Computed values

La2RuAlO6 (P4/mmm) by GGA-PBE -> unit cell volume 118.5 Å³, number of atoms in the cell 10, volume per atom 11.85 Å³
NbC (P63/mmc) by r²SCAN -> volume of the unit cell 92.08 Å³, number of atoms in the cell 8, volume per atom 11.51 Å³
ZrSn2O6 (Cmmm) by r²SCAN -> unit-cell volume (36 atoms) 445.3 Å³
Ge2Sb2SeTe4 (Cm) by GGA-PBEsol -> unit-cell volume 521.2 Å³, number of formula units Z 2
CsRbCu4As2 (Pmm2) by GGA-PBEsol -> volume of the unit cell 187.3 Å³, number of formula units Z 1, volume per atom 23.41 Å³
HgW2Se4 (P-3m1) by r2SCAN+rVV10 -> volume of the unit cell 152.5 Å³, number of atoms in the cell 7, volume per atom 21.79 Å³
ZrNiCu4 (F-43m) by PET-OMat-S (machine-learned potential) -> cell volume V (Z = 4) 318.7 Å³
ZrNb2C3 (Immm) by revTPSS -> cell volume (12 atoms) 140.2 Å³